Calculated properties

LDA (VWN) run on GdHBr2 [P63/mmc] (remark: other calculations of this phase find no net moment) finished: magnetic moment = 7.0 μB per formula unit
hybrid DFT (HSE06) run on MnFe2Si3 [Cmmm] finished: magnetic moment = 6.78 μB per formula unit
hybrid DFT (HSE06) run on Sr2ZnTeO6 [C2/m] finished: magnetic moment = 0.00 μB per formula unit
DFT (PBEsol) run on Fe2Ge3Si [Fmm2] finished: magnetic moment = 0.00 μB per formula unit
DFT (r2SCAN) run on Th3Au [P4/mmm] finished: magnetic moment = 0.00 μB per formula unit
r2SCAN+rVV10 run on Cs2PtIr2Te6 [P-31m] finished: magnetic moment = 0.00 μB per formula unit
r2SCAN+rVV10 run on Tl2MnGeTe4 [I-42m] finished: magnetic moment = 0.00 μB per formula unit
DFT (r2SCAN) run on kesterite Ag2ZnSnS4 finished: magnetic moment = 0.00 μB per formula unit
DFT (r2SCAN) run on Na2SrPaF8 [I-4m2] finished: magnetic moment = 1.00 μB per formula unit
revPBE run on inverse spinel MgFe2O4 [Imma] finished: magnetic moment = 0.01 μB per formula unit
OFR2 run on UPt2Si2 [P4/nmm] (remark: other calculations of this phase find no net moment) finished: magnetic moment = 2.14 μB per formula unit
DFT (r2SCAN) run on CuSc2Ti6N7 [P4332] finished: magnetic moment = 0.00 μB per formula unit
r2SCANh run on Ca32MnTi7N32 [P1] (remark: the magnetic order is undecided) finished: magnetic moment = 3.00 μB per formula unit
r2SCAN+U run on La3MnON4 [I4/mcm] finished: magnetic moment = 0.00 μB per formula unit
DFT (PBEsol) run on Co3Al [P-3m1] (remark: not the ground state) finished: magnetic moment = 4.04 μB per formula unit
r2SCANh run on Mg26GeSe27 [Fm-3m] finished: magnetic moment = 0.00 μB per formula unit
r2SCAN+rVV10 run on Ga2BiP [P-4m2] finished: magnetic moment = 0.00 μB per formula unit
WC run on CoPt2Cu2 [R3m] (remark: another spin order may be lower) finished: magnetic moment = 1.97 μB per formula unit
DFT (PBEsol) run on CaMn2O4 [Pbcm] (remark: in its own antiferromagnetic order) finished: magnetic moment = 0.00 μB per formula unit
r2SCAN+U run on RbCuAlF6 [Pnma] finished: magnetic moment = 0.00 μB per formula unit
r2SCAN+rVV10 run on La3MoS6 [P21/m] finished: magnetic moment = 0.00 μB per formula unit
r2SCAN+rVV10 run on PbHg2Te4 [I-4] finished: magnetic moment = 0.00 μB per formula unit
DFT (r2SCAN) run on NiMnN2 [R-3m] finished: magnetic moment = 0.00 μB per formula unit
DFT (r2SCAN) run on Sr2Fe3As4 [Ibam] finished: magnetic moment = 2.36 μB per formula unit
DFT-LDA run on InMnVCl6 [P312] (remark: doubtful: it relaxed to a cell whose proportions differ from the given one's by over 8%; another spin order may be lower) finished: magnetic moment = 7.00 μB per formula unit
hybrid DFT (HSE06) run on Cu2SnO4 [Fd-3m] (remark: another spin order may be lower) finished: magnetic moment = 2.01 μB per formula unit
DFT (r2SCAN) run on La2MgSiO6 [R-3] finished: magnetic moment = 0.00 μB per formula unit
DFT (r2SCAN) run on Ir2GaBi2 [P-3m1] finished: magnetic moment = 0.00 μB per formula unit
AM05 run on Mn2IrCo2PtAl2 [P-4m2] finished: magnetic moment = 9.01 μB per formula unit
DFT (r2SCAN) run on NiIn2SnO6 [R3] (remark: other calculations of this phase find no net moment) finished: magnetic moment = 2.0 μB per formula unit
r2SCAN+U run on CoSeO3·H2O [P-1] finished: magnetic moment = 0.00 μB per formula unit
r2SCAN+rVV10 run on FrVP2S7 [C2] finished: magnetic moment = 0.00 μB per formula unit